First-principles data

crystal	space group	method	remark	result
K<sub>3</sub>NiPd<sub>2</sub>F<sub>9</sub>	P-3m1	r²SCAN+U	-	net moment per formula unit 0.00 μB
Cu3(PO4)2	P-1	DFT (r2SCAN)	-	magnetic moment 0.00 μB per formula unit
LiTiCo6C2	P4/mmm	DFT-PBEsol	another spin order may be lower	M<sub>tot</sub> 1.14 μB per formula unit
Fe5CoTe6	P-3m1	DFT-PBEsol	another spin order may be lower	magnetic moment per formula unit 10.21 μB
Mn3B4	Immm	HSEsol	-	magnetic moment 8.00 μB per formula unit
Fe<sub>7</sub>Ni<sub>3</sub>	C2/m	DFT (r2SCAN)	-	total magnetic moment 22.08 μB per formula unit
AgLu<sub>2</sub>CuTe<sub>4</sub>	R3m	hybrid DFT (HSE06)	-	magnetic moment 0.00 μB per formula unit
Co<sub>2</sub>GaGe	Fm-3m	DFT (LDA)	-	magnetic moment 1.17 μB/formula unit
NpCu2As2	P-3m1	DFT (r2SCAN)	the magnetic order is undecided	total spin moment per formula unit 3.51 μB
Ag<sub>2</sub>In<sub>2</sub>SeS<sub>3</sub>	C2	r²SCAN+rVV10	-	total spin moment 0.00 μB per formula unit
Ag2In2HfTiS8	P2221	r²SCAN+rVV10	-	magnetic moment 0.00 μB per formula unit
HBr2	P21/c	r²SCAN+rVV10	-	magnetic moment 0.00 μB per formula unit
YCo<sub>2</sub>B<sub>2</sub>	I4/mmm	r²SCAN+rVV10	-	magnetic moment 0.00 μB/formula unit
Tl2ZnSe4	I-4	DFT (r2SCAN)	-	total spin moment 0.00 μB/formula unit
Cs<sub>2</sub>HgPdCl<sub>6</sub>	Fm-3m	DFT (r2SCAN)	-	M<sub>tot</sub> 0.00 μB per formula unit
TiVF<sub>6</sub>	P312	hybrid DFT (HSE06)	-	net magnetic moment 3.00 μB per formula unit